Computed values

compound  symmetry  method  remark  result
AlNbN$_2$  No. 156  PBE  -  unit cell volume (Z = 1) 48.50 Å³
AlGa$_3$Sb$_4$  No. 215  r2SCAN+rVV10  -  cell volume V 229.1 Å³; number of formula units Z 1; volume per atom 28.64 Å³
silver(II) sulfate  No. 82  rMS-RPBEl  doubtful: it relaxed to a cell whose proportions differ from the given one's by over 8%  cell volume (12 atoms) 189.8 Å³
SnGe$_3$Te$_4$  No. 160  HSEsol  -  unit-cell volume (hexagonal axes) 672.2 Å³; number of formula units Z 3
HfCrIr2  P2/m  PET-OMat-S (machine-learned potential)  -  conventional cell volume 123.6 Å³; number of formula units Z 2
AlGaNP  No. 156  LDA  -  conventional cell volume (4 atoms) 60.81 Å³
GaBiSe$_2$Te  No. 160  PBE+D3(BJ)  -  unit cell volume (hexagonal axes, Z = 3) 398.8 Å³; volume per atom 26.59 Å³
Y$_3$Na$_3$Se$_5$S  No. 8  SevenNet-0 (machine-learned potential)  -  cell volume V (Z = 2) 614.6 Å³
InRh$_7$  No. 225  HSEsol  -  unit-cell volume (Z = 4) 441.4 Å³
Cd3HgBi4As4  P3m1  MACE-MPA-0 (machine-learned potential)  -  unit cell volume 342.5 Å³; number of formula units Z 1
VCs$_2$F$_6$  No. 63  r2SCAN+U  -  volume of the unit cell (36 atoms) 657.7 Å³
copper gallium diselenide  No. 115  PET-OMAD-S (machine-learned potential)  -  conventional cell volume (4 atoms) 85.96 Å³; volume per atom 21.49 Å³
ordered Cs$_{0.5}$Rb$_{0.5}$Hg$_2$As  No. 25  MACE-MPA-0 (machine-learned potential)  -  conventional cell volume 283.1 Å³; number of atoms in the cell 8; volume per atom 35.39 Å³
La5Ag4Sn  P4/mmm  r²SCAN  -  cell volume V 283.4 Å³; number of atoms in the cell 10
Ti$_3$CN$_2$  No. 164  PBEsol  -  cell volume (12 atoms) 114.0 Å³
Ga$_7$MnSi$_8$O$_{28}$  No. 1  r²SCAN  -  unit-cell volume (44 atoms) 481.4 Å³
SnPdTi$_6$  No. 148  r²SCAN  -  volume of the conventional unit cell (hexagonal axes, 24 atoms) 405.2 Å³
ZnCuP  No. 216  r²SCAN  -  unit cell volume 178.9 Å³; number of formula units Z 4
Pt$_{12}$CaB$_6$  No. 166  r²SCAN  -  unit cell volume (hexagonal axes, Z = 3) 837.3 Å³
SnZrTiWS$_8$  No. 2  HSEsol  -  unit cell volume 255.2 Å³; number of atoms in the cell 12; volume per atom 21.27 Å³
Cu$_6$Ba$_3$O$_8$Br$_2$  No. 123  r2SCAN+rVV10  -  volume of the unit cell (19 atoms) 348.3 Å³
magnesium cyanamide  No. 166  vdW-DF  -  unit-cell volume (hexagonal axes) 138.3 Å³; number of formula units Z 3
InScDy$_2$O  No. 123  HSEsol  -  cell volume (5 atoms) 99.29 Å³; volume per atom 19.86 Å³
RuPt$_5$  No. 65  PBEsol  -  volume of the unit cell (Z = 2) 176.7 Å³; volume per atom 14.73 Å³